DFT results

| Compound | Space group | Functional | Remark | Total spin moment [μB/formula unit] |
|---|---|---|---|---|
| Ba4Nb2WO12 | R3m | r2SCAN meta-GGA | - | 0.00 |
| TiWGe2Sb2 | P4mm | r2SCAN meta-GGA | - | 0.00 |
| Na2CaCrRe2B6P12 | Cm | HSE06 hybrid DFT | - | 0.00 |
| MgHgB4C16N16 | P-3m1 | HSE06+D3 | - | 0.00 |
| LaCrTeO6 | P-31c | r2SCAN+U | - | 0.00 |
| Sc2NiPt2 | Immm | r2SCAN meta-GGA | - | 0.19 |
| HgGa4Sb4Te | R3m | HSE06+D3 | - | 0.00 |
| Sm2FeSbO7 | Imma | r2SCAN+U | 4f moments left out | 0.00 |
| YMnNiSi2 | P4/nmm | r2SCAN meta-GGA | - | 0.00 |
| BaVTe3 | P63/mmc | DFT (PBE) | - | 1.19 |
| Hf2IrGe | Pmc21 | r2SCAN meta-GGA | - | 0.00 |
| Ca2RhZnO6 | C2/m | WC | other calculations of this phase find no net moment | 2.58 |
| La2Fe3AlSi | P21/c | DFT (PBE) | another spin order may be lower | 5.15 |
| In15NbMo8O48 | Cmm2 | r2SCANh | the magnetic order is undecided | 1.50 |
| Cs2KLaAs2 | Ibam | r2SCAN meta-GGA | - | 0.00 |
| TiPt5Ga | P4/mmm | r2SCAN meta-GGA | - | 0.00 |
| LiHo(CN2)2 | C2/m | r2SCAN meta-GGA | 4f moments left out | 0.00 |
| ScAsTe | Pnma | HSE06 hybrid DFT | - | 0.00 |
| LaNb3S6 | P6322 | r2SCAN+rVV10 | - | 0.00 |
| Sc3AlO6 | Cmc21 | DFT (PBE) | - | 0.00 |
| Ag2CdSiSe3S | P1 | r2SCAN meta-GGA | - | 0.00 |
| K3Au3Bi2 | P63mc | r2SCAN+rVV10 | - | 0.00 |
| IrCo2Ni2 | C2/m | r2SCAN meta-GGA | - | 5.91 |
| Ba3CS | C2 | r2SCAN meta-GGA | the magnetic order is undecided | 0.34 |